DFT results

Within r2SCAN meta-GGA, Li3Mn2PuS6 in C2/m is found to have a distance to the convex hull of 19 meV per atom, a cohesive energy of 4.08 eV per atom, a N(EF) of 0.31 per eV per atom, a bare Sommerfeld coefficient of 8.8 mJ/(mol K²), a calculated density of 4.36 g cm⁻³ and a DFT+SOC formation energy of -1.400 eV per atom.

Within r2SCAN meta-GGA, Au8In2Al in C2/m is found to have a distance to the convex hull of 27 meV per atom, a cohesive energy of 3.42 eV per atom, a N(EF) of 0.29 per eV per atom, a bare Sommerfeld coefficient of 7.6 mJ/(mol K²), a calculated density of 14.38 g cm⁻³ and a DFT+SOC formation energy of -0.173 eV per atom.

Ti4AuSnN2 in P-6m2 was studied in r2SCAN meta-GGA, where its distance to the convex hull equals 25 meV per atom, its cohesive energy equals 5.56 eV per atom, its N(EF) equals 0.49 per eV per atom, its bare Sommerfeld coefficient equals 9.28 mJ/(mol K²), its calculated density equals 8.05 g cm⁻³ and its DFT+SOC formation energy equals -1.197 eV per atom.

Hf3Ta3N in Fd-3m was studied in r2SCAN meta-GGA, where its distance to the convex hull equals 103 meV per atom, its cohesive energy equals 7.32 eV per atom, its N(EF) equals 0.89 per eV per atom, its bare Sommerfeld coefficient equals 14.63 mJ/(mol K²), its calculated density equals 14.8 g cm⁻³ and its DFT+SOC formation energy equals -0.501 eV per atom.

Ca3Ni in Cmcm was studied in r²SCAN+rVV10, where its distance to the convex hull equals 54 meV per atom, its cohesive energy equals 2.88 eV per atom, its N(EF) equals 0.53 per eV per atom, its bare Sommerfeld coefficient equals 4.96 mJ/(mol K²) and its calculated density equals 2.47 g cm⁻³.

Within r2SCAN meta-GGA, LaCo5 in Imma is found to have a distance to the convex hull of 65 meV per atom, a cohesive energy of 4.55 eV per atom, a N(EF) of 0.78 per eV per atom, a bare Sommerfeld coefficient of 11.04 mJ/(mol K²) and a calculated density of 8.19 g cm⁻³. In experiments on LaCo5 (CaCu5 type, P6/mmm), the density is 7.983 g/cm³ (X-ray density).

La3Pd4Sn4 in Immm was studied in r2SCAN meta-GGA, where its distance to the convex hull equals 35 meV per atom, its cohesive energy equals 4.64 eV per atom, its N(EF) equals 0.55 per eV per atom, its bare Sommerfeld coefficient equals 14.3 mJ/(mol K²), its calculated density equals 8.03 g cm⁻³ and its DFT+SOC formation energy equals -0.892 eV per atom.

Ti2MnRu in P4/mmm was studied in r2SCAN meta-GGA, where its distance to the convex hull equals 15 meV per atom, its cohesive energy equals 5.20 eV per atom, its N(EF) equals 0.59 per eV per atom, its bare Sommerfeld coefficient equals 5.60 mJ/(mol K²) and its calculated density equals 7.46 g cm⁻³.

Y6BTe5 in C2/m was studied in r²SCAN+rVV10, where its distance to the convex hull equals 0.0 meV per atom, its cohesive energy equals 5.19 eV per atom, its N(EF) equals 0.49 per eV per atom, its bare Sommerfeld coefficient equals 13.7 mJ/(mol K²), its calculated density equals 5.93 g cm⁻³ and its DFT+SOC formation energy equals -1.443 eV per atom.

KRh4S8 in C2/m was studied in r2SCAN meta-GGA, where its distance to the convex hull equals 0.0 meV per atom, its cohesive energy equals 4.26 eV per atom, its N(EF) equals 0.50 per eV per atom, its bare Sommerfeld coefficient equals 15.3 mJ/(mol K²) and its calculated density equals 4.96 g cm⁻³.

Within r2SCAN meta-GGA, Y2Cu3Ag in P4mm is found to have a distance to the convex hull of 98 meV per atom, a cohesive energy of 3.96 eV per atom, a N(EF) of 0.38 per eV per atom, a bare Sommerfeld coefficient of 5.34 mJ/(mol K²) and a calculated density of 7.16 g cm⁻³.

CuNiCoO4 in C2/m was studied in r²SCAN+U, where its distance to the convex hull equals 31 meV per atom, its N(EF) equals 0.19 per eV per atom, its bare Sommerfeld coefficient equals 3.08 mJ/(mol K²) and its calculated density equals 6.08 g cm⁻³.

Hf3Cu2Ga4 in Cm was studied in r2SCAN meta-GGA, where its distance to the convex hull equals 19 meV per atom, its cohesive energy equals 4.71 eV per atom, its N(EF) equals 0.42 per eV per atom, its bare Sommerfeld coefficient equals 8.82 mJ/(mol K²), its calculated density equals 10.72 g cm⁻³ and its DFT+SOC formation energy equals -0.461 eV per atom.

V4Fe4Ir5 in I4/m was studied in r2SCAN meta-GGA, where its distance to the convex hull equals 115 meV per atom, its cohesive energy equals 5.92 eV per atom, its N(EF) equals 0.81 per eV per atom, its bare Sommerfeld coefficient equals 24.8 mJ/(mol K²), its calculated density equals 13.24 g cm⁻³ and its DFT+SOC formation energy equals -0.311 eV per atom.

Within r2SCAN meta-GGA, RhIrP in F-43m is found to have a distance to the convex hull of 0.0 meV per atom, a cohesive energy of 5.98 eV per atom, a N(EF) of 0.27 per eV per atom, a bare Sommerfeld coefficient of 1.92 mJ/(mol K²), a calculated density of 12.84 g cm⁻³ and a DFT+SOC formation energy of -0.647 eV per atom.

Within r2SCAN meta-GGA, beta1-NiZn in P4/mmm is found to have a distance to the convex hull of 0.0 meV per atom, a cohesive energy of 3.32 eV per atom, a N(EF) of 0.27 per eV per atom, a bare Sommerfeld coefficient of 1.28 mJ/(mol K²) and a calculated density of 8.91 g cm⁻³.

Within r2SCAN meta-GGA, YNiC in P42/mmc is found to have a distance to the convex hull of 0.0 meV per atom, a cohesive energy of 5.94 eV per atom, a N(EF) of 0.36 per eV per atom, a bare Sommerfeld coefficient of 2.52 mJ/(mol K²) and a calculated density of 5.85 g cm⁻³.

NbFe4Zn in F-43m was studied in r2SCAN meta-GGA, where its distance to the convex hull equals 71 meV per atom, its cohesive energy equals 4.42 eV per atom, its N(EF) equals 0.41 per eV per atom, its bare Sommerfeld coefficient equals 5.88 mJ/(mol K²) and its calculated density equals 8.20 g cm⁻³.

Fe3Co3Ge2 in Pmmm was studied in r2SCAN meta-GGA, where its distance to the convex hull equals 70 meV per atom, its cohesive energy equals 4.59 eV per atom, its N(EF) equals 0.30 per eV per atom, its bare Sommerfeld coefficient equals 5.68 mJ/(mol K²) and its calculated density equals 8.75 g cm⁻³.

Within r2SCAN meta-GGA, Co2NiPd8 in C2/m is found to have a distance to the convex hull of 27 meV per atom, a cohesive energy of 4.26 eV per atom, a N(EF) of 0.69 per eV per atom, a bare Sommerfeld coefficient of 18.0 mJ/(mol K²) and a calculated density of 11.01 g cm⁻³.

Within r2SCAN meta-GGA, CrNi14Rh in Amm2 is found to have a distance to the convex hull of 54 meV per atom, a cohesive energy of 4.59 eV per atom, a N(EF) of 1.14 per eV per atom, a bare Sommerfeld coefficient of 43.0 mJ/(mol K²) and a calculated density of 9.26 g cm⁻³.

SrMg2Ni in Cmcm was studied in r2SCAN meta-GGA, where its distance to the convex hull equals 70 meV per atom, its cohesive energy equals 2.52 eV per atom, its N(EF) equals 0.65 per eV per atom, its bare Sommerfeld coefficient equals 6.16 mJ/(mol K²) and its calculated density equals 3.34 g cm⁻³.

Within r²SCAN+rVV10, La6SnBi5 in C2/m is found to have a distance to the convex hull of 50 meV per atom, a cohesive energy of 4.66 eV per atom, a N(EF) of 0.49 per eV per atom, a bare Sommerfeld coefficient of 14.0 mJ/(mol K²), a calculated density of 7.65 g cm⁻³ and a DFT+SOC formation energy of -1.207 eV per atom.

NiRu5Al6 in Immm was studied in r2SCAN meta-GGA, where its distance to the convex hull equals 8 meV per atom, its cohesive energy equals 5.55 eV per atom, its N(EF) equals 0.65 per eV per atom, its bare Sommerfeld coefficient equals 18.4 mJ/(mol K²) and its calculated density equals 7.70 g cm⁻³.

Within r²SCAN+U, Li4MgMnO6 in C2 is found to have a distance to the convex hull of 135 meV per atom, a N(EF) of 0.35 per eV per atom, a bare Sommerfeld coefficient of 9.8 mJ/(mol K²) and a calculated density of 3.32 g cm⁻³.

Ba2PtZn3 in Fmmm was studied in r2SCAN meta-GGA, where its distance to the convex hull equals 46 meV per atom, its cohesive energy equals 2.81 eV per atom, its N(EF) equals 0.57 per eV per atom, its bare Sommerfeld coefficient equals 8.10 mJ/(mol K²), its calculated density equals 6.82 g cm⁻³ and its DFT+SOC formation energy equals -0.438 eV per atom.

Within r²SCAN+rVV10, LuHBr in R-3m is found to have a distance to the convex hull of 0.0 meV per atom, a cohesive energy of 4.16 eV per atom, a N(EF) of 0.12 per eV per atom, a bare Sommerfeld coefficient of 0.87 mJ/(mol K²) and a calculated density of 7.64 g cm⁻³.

Within r2SCAN meta-GGA, YHfNi in P4/nmm is found to have a distance to the convex hull of 18 meV per atom, a cohesive energy of 5.36 eV per atom, a N(EF) of 0.97 per eV per atom, a bare Sommerfeld coefficient of 6.87 mJ/(mol K²), a calculated density of 8.40 g cm⁻³ and a DFT+SOC formation energy of -0.321 eV per atom.

Ce4As3 in I-43d was studied in r²SCAN+rVV10, where its distance to the convex hull equals 19 meV per atom, its cohesive energy equals 5.25 eV per atom, its N(EF) equals 0.50 per eV per atom, its bare Sommerfeld coefficient equals 8.19 mJ/(mol K²) and its calculated density equals 7.00 g cm⁻³. Measurements on Ce4As3 (I-43d) find a density of 7.028 g/cm³ (anti-Th3P4 type, X-ray diffraction).

Within r2SCAN meta-GGA, Am2O2(SO4) in C2/c is found to have a distance to the convex hull of 0.0 meV per atom, a cohesive energy of 5.33 eV per atom, a N(EF) of 0.12 per eV per atom, a bare Sommerfeld coefficient of 2.61 mJ/(mol K²), a calculated density of 8.80 g cm⁻³ and a DFT+SOC formation energy of -2.629 eV per atom.

YCo2In in Pmma was studied in r2SCAN meta-GGA, where its distance to the convex hull equals 21 meV per atom, its cohesive energy equals 4.29 eV per atom, its N(EF) equals 0.55 per eV per atom, its bare Sommerfeld coefficient equals 5.20 mJ/(mol K²) and its calculated density equals 7.35 g cm⁻³.

Within r2SCAN meta-GGA, Sr2PdRhN2 in Pmmm is found to have a distance to the convex hull of 30 meV per atom, a cohesive energy of 4.41 eV per atom, a N(EF) of 0.36 per eV per atom, a bare Sommerfeld coefficient of 5.16 mJ/(mol K²) and a calculated density of 6.15 g cm⁻³.